DFT results

crystal & space group & functional & phonon energy ħω below which 50% of the resistivity ρ(77 K) arises [meV] \\
\hline
Hf$_3$Cu$_4$Si$_2$ & P$\bar{6}$2m & r2SCAN & 14 \\